Calculated properties

Crystal, Symmetry, Theory, Remark, Result
YNb3O6, P63/mcm, HSE, -, "a-axis lattice thermal conductivity at 300 K (BTE, HSE06) 37.64 W/m·K; bb component of the lattice thermal conductivity tensor at 300 K (BTE with HSE06 force constants) 37.64 W/m·K; κ_L along c at 300 K (HSE06, phonon BTE) 12.09 W/m·K; phonon MFP at 50% of cumulative κ_L at 300 K from the HSE06 Boltzmann transport equation 50.7 nm; average lattice thermal conductivity without isotope scattering at 300 K from the Boltzmann transport equation using HSE06 29.17 W/m·K; fractional four-phonon scattering rate Γ_4/Γ_tot of heat-carrying phonons at 300 K from the HSE06 Boltzmann transport equation (BTE) 3.3 %"
Fe2O2(TeO3), P21/c, HSE, without scattering by spins, "a-axis lattice thermal conductivity at 300 K (BTE, HSE06) 4.19 W/m·K; bb component of the lattice thermal conductivity tensor at 300 K (BTE with HSE06 force constants) 4.08 W/m·K; κ_L along c at 300 K (HSE06, phonon BTE) 3.75 W/m·K; average lattice thermal conductivity without isotope scattering at 300 K from the Boltzmann transport equation using HSE06 4.04 W/m·K; highest principal lattice thermal conductivity at 300 K from the Peierls–Boltzmann equation with the HSE06 hybrid functional 4.24 W/m·K"